[r2SCAN+rVV10] Tl₂ThAs₂O₆ in C2/m, No. 12: principal component of the electric field gradient at the thallium site = -3.51 ×10²¹ V/m², electric field gradient asymmetry η at the thallium nucleus = 0.23, principal component of the electric field gradient at the thorium site = 24.9 ×10²¹ V/m², electric field gradient asymmetry η at the thorium nucleus = 0.02, Th NQCC (absolute value) = 1875 MHz, highest pure quadrupole resonance frequency of thorium = 562 MHz
[r2SCAN+rVV10] CaPtBi₂ in P4/nmm, No. 129: principal component of the electric field gradient at the calcium site = -1.05 ×10²¹ V/m², electric field gradient asymmetry η at the calcium nucleus = 0.00, Ca NQCC (absolute value) = 1.03 MHz, highest pure quadrupole resonance frequency of calcium = 0.221 MHz
[r2SCAN] Mg6Pt5Zn in P2/m: principal component of the electric field gradient at the zinc site = -4.55 ×10²¹ V/m², electric field gradient asymmetry η at the zinc nucleus = 0.83, Zn NQCC (absolute value) = 13.4 MHz, highest pure quadrupole resonance frequency of zinc = 3.65 MHz
[r2SCAN+rVV10] PbBiBS₄ in P2₁, No. 4: principal component of the electric field gradient at the lead site = -14.9 ×10²¹ V/m², electric field gradient asymmetry η at the lead nucleus = 0.48, principal component of the electric field gradient at the bismuth site = -29.3 ×10²¹ V/m², electric field gradient asymmetry η at the bismuth nucleus = 0.70, Bi NQCC (absolute value) = 299 MHz, highest pure quadrupole resonance frequency of bismuth = 47.7 MHz
[r2SCAN+rVV10] NbF₅ (niobium pentafluoride) in Pnma, No. 62: principal component of the electric field gradient at the niobium site = -11.4 ×10²¹ V/m², electric field gradient asymmetry η at the niobium nucleus = 0.34, Nb NQCC (absolute value) = 88.0 MHz, highest pure quadrupole resonance frequency of niobium = 14.5 MHz
[r2SCAN] Mg₂PdCu in P4/mmm, No. 123: principal component of the electric field gradient at the magnesium site = -0.55 ×10²¹ V/m², electric field gradient asymmetry η at the magnesium nucleus = 0.65, Mg NQCC (absolute value) = 2.67 MHz, highest pure quadrupole resonance frequency of magnesium = 0.748 MHz, principal component of the electric field gradient at the palladium site = -2.72 ×10²¹ V/m², electric field gradient asymmetry η at the palladium nucleus = 0.00
[r2SCAN+U] LiCo₂P₃O₁₀ in P2₁/m, No. 11: principal component of the electric field gradient at the lithium site = 0.29 ×10²¹ V/m², electric field gradient asymmetry η at the lithium nucleus = 0.54, Li NQCC (absolute value) = 0.281 MHz, highest pure quadrupole resonance frequency of lithium = 0.147 MHz, principal component of the electric field gradient at the cobalt site = 8.92 ×10²¹ V/m², electric field gradient asymmetry η at the cobalt nucleus = 0.38
[r2SCAN] LaPdP in I4₁md, No. 109: principal component of the electric field gradient at the lanthanum site = -4.81 ×10²¹ V/m², electric field gradient asymmetry η at the lanthanum nucleus = 0.15, La NQCC (absolute value) = 23.9 MHz, highest pure quadrupole resonance frequency of lanthanum = 5.12 MHz, principal component of the electric field gradient at the phosphorus site = -2.78 ×10²¹ V/m², electric field gradient asymmetry η at the phosphorus nucleus = 0.32
[r2SCAN+rVV10] CuVO₄ in Imma, No. 74: principal component of the electric field gradient at the copper site = -21.5 ×10²¹ V/m², electric field gradient asymmetry η at the copper nucleus = 0.19, Cu NQCC (absolute value) = 115 MHz, highest pure quadrupole resonance frequency of copper = 57.6 MHz, principal component of the electric field gradient at the vanadium site = -5.70 ×10²¹ V/m², electric field gradient asymmetry η at the vanadium nucleus = 0.20
[r2SCAN+rVV10] AgCuPSe4 in I-4: principal component of the electric field gradient at the phosphorus site = 0.04 ×10²¹ V/m², principal component of the electric field gradient at the selenium site = 38.7 ×10²¹ V/m², electric field gradient asymmetry η at the selenium nucleus = 0.27
[r2SCAN] BaCaMg₆ in Amm2, No. 38: principal component of the electric field gradient at the barium site = 0.46 ×10²¹ V/m², electric field gradient asymmetry η at the barium nucleus = 0.53, Ba NQCC (absolute value) = 2.60 MHz, highest pure quadrupole resonance frequency of barium = 1.36 MHz, principal component of the electric field gradient at the calcium site = -1.16 ×10²¹ V/m², electric field gradient asymmetry η at the calcium nucleus = 0.29
[r2SCAN] SrAlRuO₆ in P312, No. 149: principal component of the electric field gradient at the strontium site = -1.86 ×10²¹ V/m², electric field gradient asymmetry η at the strontium nucleus = 0.00, Sr NQCC (absolute value) = 13.7 MHz, highest pure quadrupole resonance frequency of strontium = 2.29 MHz, principal component of the electric field gradient at the aluminum site = -0.141 ×10²¹ V/m², electric field gradient asymmetry η at the aluminum nucleus = 0.00
[r2SCAN] La₃Ga₄Al₂ in C2/m, No. 12: principal component of the electric field gradient at the aluminum site = 0.33 ×10²¹ V/m², electric field gradient asymmetry η at the aluminum nucleus = 0.41, Al NQCC (absolute value) = 1.18 MHz, highest pure quadrupole resonance frequency of aluminum = 0.345 MHz
[r2SCAN] KCd(CO₃)F in P-6c2, No. 188: principal component of the electric field gradient at the carbon site = 3.07 ×10²¹ V/m², electric field gradient asymmetry η at the carbon nucleus = 0.00, principal component of the electric field gradient at the oxygen site = 11.5 ×10²¹ V/m², electric field gradient asymmetry η at the oxygen nucleus = 0.58, O NQCC (absolute value) = 7.10 MHz, highest pure quadrupole resonance frequency of oxygen = 2.01 MHz
[r2SCAN] In₂Ga₉Al in P4/mmm, No. 123: principal component of the electric field gradient at the indium site = -1.48 ×10²¹ V/m², electric field gradient asymmetry η at the indium nucleus = 0.00, In NQCC (absolute value) = 27.6 MHz, highest pure quadrupole resonance frequency of indium = 4.61 MHz, principal component of the electric field gradient at the aluminum site = 0.78 ×10²¹ V/m², electric field gradient asymmetry η at the aluminum nucleus = 0.00
[r2SCAN] Zr₄TiGa₃ in Pmm2, No. 25: principal component of the electric field gradient at the titanium site = -2.67 ×10²¹ V/m², electric field gradient asymmetry η at the titanium nucleus = 0.63, Ti NQCC (absolute value) = 15.9 MHz, highest pure quadrupole resonance frequency of titanium = 3.27 MHz
[r2SCAN] Ca6Sn2Ge in P-62m: principal component of the electric field gradient at the tin site = 3.04 ×10²¹ V/m², electric field gradient asymmetry η at the tin nucleus = 0.00, principal component of the electric field gradient at the germanium site = -6.71 ×10²¹ V/m², electric field gradient asymmetry η at the germanium nucleus = 0.00, Ge NQCC (absolute value) = 31.8 MHz, highest pure quadrupole resonance frequency of germanium = 5.30 MHz
[r2SCAN+rVV10] PdPt3In2Te6 in P-3m1: principal component of the electric field gradient at the palladium site = 1.69 ×10²¹ V/m², electric field gradient asymmetry η at the palladium nucleus = 0.00, Pd NQCC (absolute value) = 26.9 MHz, highest pure quadrupole resonance frequency of palladium = 8.07 MHz, principal component of the electric field gradient at the indium site = -3.08 ×10²¹ V/m², electric field gradient asymmetry η at the indium nucleus = 0.00
[r2SCAN+rVV10] EuGa₂Se₄ in Cccm, No. 66: principal component of the electric field gradient at the europium site = 5.23 ×10²¹ V/m², electric field gradient asymmetry η at the europium nucleus = 0.60, Eu NQCC (absolute value) = 114 MHz, highest pure quadrupole resonance frequency of europium = 32.3 MHz, principal component of the electric field gradient at the gallium site = -2.20 ×10²¹ V/m², electric field gradient asymmetry η at the gallium nucleus = 0.47
[r2SCAN] Sm₄Ge₃S₁₂ in R3c, No. 161: principal component of the electric field gradient at the germanium site = 4.84 ×10²¹ V/m², electric field gradient asymmetry η at the germanium nucleus = 0.73, Ge NQCC (absolute value) = 23.0 MHz, highest pure quadrupole resonance frequency of germanium = 3.65 MHz
[r2SCAN+rVV10] CsDyS₂ in R-3m, No. 166: principal component of the electric field gradient at the cesium site = -18.1 ×10²¹ V/m², electric field gradient asymmetry η at the cesium nucleus = 0.00, Cs NQCC (absolute value) = 1.50 MHz, highest pure quadrupole resonance frequency of cesium = 0.322 MHz, principal component of the electric field gradient at the sulfur site = -0.24 ×10²¹ V/m², electric field gradient asymmetry η at the sulfur nucleus = 0.00
[r2SCAN] ScTi₂Nb in P4/mmm, No. 123: principal component of the electric field gradient at the scandium site = -2.05 ×10²¹ V/m², electric field gradient asymmetry η at the scandium nucleus = 0.00, Sc NQCC (absolute value) = 10.9 MHz, highest pure quadrupole resonance frequency of scandium = 2.33 MHz, principal component of the electric field gradient at the titanium site = 1.35 ×10²¹ V/m², electric field gradient asymmetry η at the titanium nucleus = 0.00
[r2SCAN] La7GeN5 in Cmcm: principal component of the electric field gradient at the germanium site = 5.33 ×10²¹ V/m², electric field gradient asymmetry η at the germanium nucleus = 0.43, Ge NQCC (absolute value) = 25.3 MHz, highest pure quadrupole resonance frequency of germanium = 4.14 MHz
[r2SCAN] TiVAl6 in P4/mmm: principal component of the electric field gradient at the titanium site = -0.15 ×10²¹ V/m², electric field gradient asymmetry η at the titanium nucleus = 0.00, Ti NQCC (absolute value) = 0.899 MHz, highest pure quadrupole resonance frequency of titanium = 0.193 MHz, principal component of the electric field gradient at the vanadium site = 2.47 ×10²¹ V/m², electric field gradient asymmetry η at the vanadium nucleus = 0.00
[r2SCAN] CrCo2Rh in I-4m2: principal component of the electric field gradient at the chromium site = -1.14 ×10²¹ V/m², electric field gradient asymmetry η at the chromium nucleus = 0.00, Cr NQCC (absolute value) = 4.14 MHz, highest pure quadrupole resonance frequency of chromium = 2.07 MHz, principal component of the electric field gradient at the rhodium site = 3.75 ×10²¹ V/m², electric field gradient asymmetry η at the rhodium nucleus = 0.00
[r2SCAN] Zr6IrGe2 in P-62m: principal component of the electric field gradient at the germanium site = 4.69 ×10²¹ V/m², electric field gradient asymmetry η at the germanium nucleus = 0.00, Ge NQCC (absolute value) = 22.2 MHz, highest pure quadrupole resonance frequency of germanium = 3.71 MHz
[r2SCAN] Ca₂Sc₄P₃O₂ in I4/mmm, No. 139: principal component of the electric field gradient at the calcium site = -2.49 ×10²¹ V/m², electric field gradient asymmetry η at the calcium nucleus = 0.00, Ca NQCC (absolute value) = 2.46 MHz, highest pure quadrupole resonance frequency of calcium = 0.527 MHz, principal component of the electric field gradient at the scandium site = -4.98 ×10²¹ V/m², electric field gradient asymmetry η at the scandium nucleus = 0.61
[r2SCAN] CaPd₂Al in P6₃/mmc, No. 194: principal component of the electric field gradient at the calcium site = -2.83 ×10²¹ V/m², electric field gradient asymmetry η at the calcium nucleus = 0.00, Ca NQCC (absolute value) = 2.79 MHz, highest pure quadrupole resonance frequency of calcium = 0.598 MHz, principal component of the electric field gradient at the palladium site = 3.11 ×10²¹ V/m², electric field gradient asymmetry η at the palladium nucleus = 0.00
[r2SCAN] TaZn₃ in Pm-3m, No. 221: principal component of the electric field gradient at the tantalum site = 0.00 ×10²¹ V/m², principal component of the electric field gradient at the zinc site = 6.91 ×10²¹ V/m², electric field gradient asymmetry η at the zinc nucleus = 0.00, Zn NQCC (absolute value) = 20.4 MHz, highest pure quadrupole resonance frequency of zinc = 6.12 MHz
[r2SCAN] CaGeF₆ in R-3, No. 148: principal component of the electric field gradient at the calcium site = -0.47 ×10²¹ V/m², electric field gradient asymmetry η at the calcium nucleus = 0.00, Ca NQCC (absolute value) = 0.463 MHz, highest pure quadrupole resonance frequency of calcium = 0.099 MHz, principal component of the electric field gradient at the germanium site = -0.31 ×10²¹ V/m², electric field gradient asymmetry η at the germanium nucleus = 0.00
[r2SCAN] Sr₂IrZn₆ in P-3m1, No. 164: principal component of the electric field gradient at the strontium site = 2.00 ×10²¹ V/m², electric field gradient asymmetry η at the strontium nucleus = 0.00, Sr NQCC (absolute value) = 14.7 MHz, highest pure quadrupole resonance frequency of strontium = 2.46 MHz, principal component of the electric field gradient at the zinc site = -5.44 ×10²¹ V/m², electric field gradient asymmetry η at the zinc nucleus = 0.19
[r2SCAN] Nb₃CoB₇ in Cmcm, No. 63: principal component of the electric field gradient at the cobalt site = 2.24 ×10²¹ V/m², electric field gradient asymmetry η at the cobalt nucleus = 0.06, Co NQCC (absolute value) = 22.8 MHz, highest pure quadrupole resonance frequency of cobalt = 4.88 MHz